Computed values

Within r2SCAN+U+rVV10 shifted to the HSE06 gap, tetragonal KMnBrCl<sub>2</sub> (P4/mmm) is found to have an onset of direct absorption at 1 per μm of 5.32 eV, a calculated onset above band gap of 0.29 eV, an onset of direct absorption at 10 per μm of 5.39 eV, a direct absorption at 589 nm of 0.00 per μm and an efficiency of an ideal solar cell 0.5 μm thick by direct absorption of 0.0 %.
Within r²SCAN, rhombohedral RbBe<sub>2</sub>PuF<sub>8</sub> (R32) is found to have an energy above hull of 78 meV/atom, a cohesive energy of 5.16 eV/atom, a density of 4.59 g/cm³ and a formation energy with spin-orbit coupling of -3.579 eV/atom.
rhombohedral AgCu<sub>7</sub>F<sub>12</sub> (R-3) was studied in r2SCAN+U, where its magnetic moment equals 0.20 μB per atom.
Within r²SCAN, trigonal Ru<sub>3</sub>As<sub>2</sub> (P-3m1) is found to have a lowest optical phonon at the zone centre (negative if imaginary) of 125.7 cm⁻¹.